BaSn2O3 (barium tin oxide) (space group Imma, #74) by r2SCAN with spin–orbit coupling (remark: The undoped crystal's own electrons and holes change the coefficient by 10 μV/K or more up to 10¹⁸ per cm³ at 900 K, and the second set's often at heavier doping and lower temperature too. Those values hang on the gap, and on giving electrons and holes the same relaxation time. r2SCAN usually makes a gap too narrow. HSE06 gives these bands a gap of 1.28 eV) => σ/τ at zero doping and T = 600 K 0.00095 ×10¹⁸ per Ω m s, σ/τ at zero doping and T = 900 K 0.034 ×10¹⁸ per Ω m s
W2U11Li8Na2O44 (space group P-1, #2) by DFT (r2SCAN) => computed energy gap 1.64 eV
CdTe (space group P6422), (10-12) surface, ending in CdTe over CdTe and CdTe, from the bulk band edges by hybrid DFT (HSE06) => VBM depth below vacuum 5.69 eV [lab value: CdTe (F-43m): surface ionisation energy = 5.72 eV]
Tl2GaCrO6 (thallium gallium chromium oxide) (space group C2/m, #12) by DFT (r2SCAN) => Fermi-level DOS projected onto Tl 6s orbitals (per eV per Tl atom) 0.002, Fermi-level DOS projected onto Tl 6p orbitals (per eV per Tl atom) 0.001, Fermi-level DOS projected onto Ga 4s orbitals (per eV per Ga atom) 0.001, Fermi-level DOS projected onto Ga 4p orbitals (per eV per Ga atom) 0.00, Fermi-level DOS projected onto Cr 3d orbitals (per eV per Cr atom) 0.13, Fermi-level DOS projected onto O 2p orbitals (per eV per O atom) 0.014
intermetallic ScAu (space group Cmcm, #63) by DFT (r2SCAN) => real part ε_1 of the complex permittivity for 633 nm light -9.6, ε_2 at 633 nm 14
SrZnF4 (strontium zinc fluoride) (space group Cmc21, #36) by DFT (r2SCAN) => distance to the convex hull 15 meV per atom, cohesive energy 4.53 eV atom⁻¹, D_calc 4.64 g/cm³
Nb3Ir on H-terminated diamond(110) by r2SCAN with HSE06 band edges (remark: this method failed its lab check) => n-type barrier height 4.80 eV, p-type barrier height 0.50 eV
α-zinc borate phosphate by DFT (r2SCAN) (remark: signs depend on the cell's orientation) => piezoelectric stress coefficient e11 0.25 C/m², piezoelectric stress coefficient e12 0.15 C/m², piezoelectric stress coefficient e13 0.03 C/m², piezoelectric stress coefficient e15 -0.78 C/m², piezoelectric stress coefficient e24 0.31 C/m², piezoelectric stress coefficient e26 0.09 C/m²
Ga2CuIr2FeTi2 (space group I-4, #82) by BLYP => computed energy gap 0.00 eV
Sc3S4 (scandium sulfide) (space group I4/mmm, #139), temperature: 300 by Boltzmann equation in r2SCAN+rVV10 (remark: without scattering by electrons; metallic, and in good metals electrons carry most of the heat; the lattice part leaves out scattering by electrons, so may be too high) => average lattice thermal conductivity at room temperature from the Boltzmann transport equation with r2SCAN 16.43 W/m·K, lattice contribution to the thermal conductivity along the least conducting axis at room temperature, calculated by solving the BTE with the r²SCAN functional 14.26 W/m·K, ratio of κ_L in the most conductive direction to that in the least conductive at room temperature (Boltzmann transport, r²SCAN) 1.23
Ho3Si3O10F (space group P21/c, #14) by DFT (r2SCAN) => heat of formation -3.59 eV atom⁻¹
Ba3Bi2MgO9 (barium bismuth magnesium oxide) (space group P-3m1, #164), n-type conduction by r2SCAN with spin–orbit coupling (remark: The undoped crystal's own electrons and holes change the coefficient by 10 μV/K or more up to 10¹⁹ per cm³ at 300 K, up to 10¹⁹ at 600 K and up to 10²⁰ at 900 K, and the second set's often at heavier doping and lower temperature too. Those values hang on the overlap, and on giving electrons and holes the same relaxation time. r2SCAN can close a real gap. HSE06 gives these bands a gap of 0.74 eV) => Seebeck coefficient α for a doping density of 1e+18/cm³ at room temperature -26 μV/K, Seebeck coefficient α for a doping density of 1e+19/cm³ at room temperature -37 μV/K, Seebeck coefficient α for a doping density of 1e+20/cm³ at room temperature -28 μV/K